Computed values

At the r2SCAN+U level, Ag5Cr2F12 [C2/m, #12] shows a constant-volume heat capacity (Cv, 50 K) of 133 J/(mol K), a constant-volume heat capacity (Cv, 100 K) of 247 J/(mol K), a constant-volume heat capacity (Cv, 200 K) of 365 J/(mol K), a constant-volume heat capacity (Cv, 298 K) of 414 J/(mol K), a constant-volume heat capacity (Cv, 600 K) of 456 J/(mol K) and a constant-volume heat capacity (Cv, 1000 K) of 467 J/(mol K).
According to PBEsol+DMFT, Ni3Pt4Cu [P4/mmm] (+3% uniaxial strain along [001]) has an electronic specific heat coefficient of 54.808 mJ/(mol K²).
According to r2SCAN+rVV10, CsHgTe2 [Cccm, #66] has an E_hull of 110 meV per atom, a cohesion energy of 2.19 eV atom⁻¹, a N(EF) of 0.28 per eV per atom, a Sommerfeld constant without mass enhancement of 2.64 mJ/(mol K²), a crystal density of 5.90 g/cm3 and a formation energy E_f calculated with spin–orbit coupling (SOC) of -0.572 eV atom⁻¹.
According to r2SCAN, Sr2Ru2Ga3 [C2/m] has an E_hull of 71 meV per atom, a cohesion energy of 3.86 eV atom⁻¹, a N(EF) of 0.57 per eV per atom, a Sommerfeld constant without mass enhancement of 9.31 mJ/(mol K²) and a crystal density of 6.46 g/cm3.
At the PBEsol+DMFT level, the (100) facet of Co3W [Pmmn, #59] (6.1 Å thick film) shows an electronic specific heat coefficient of 40.88 mJ/(mol K²).
According to r2SCAN, InNY3 [Pm-3m, #221] has an E_hull of 0.0 meV per atom, a cohesion energy of 5.09 eV atom⁻¹, a N(EF) of 0.40 per eV per atom, a Sommerfeld constant without mass enhancement of 4.65 mJ/(mol K²) and a crystal density of 5.90 g/cm3.
At the r2SCAN level, Au10In3 with 1 of 6 In atoms replaced by Sb shows a ΔV/V on formation from the elements of -6.62 %, a formation energy of -0.0937 eV/atom and an E_hull (compound itself excluded from the hull) of 0.020 eV/atom.
According to r2SCAN, RuSi [Immm, #71] has an E_hull of 45 meV per atom, a cohesion energy of 6.10 eV atom⁻¹, a N(EF) of 0.38 per eV per atom, a Sommerfeld constant without mass enhancement of 1.78 mJ/(mol K²) and a crystal density of 8.07 g/cm3. As measured, RuSi (FeSi type, P213) has a density of 8.25 g/cm³.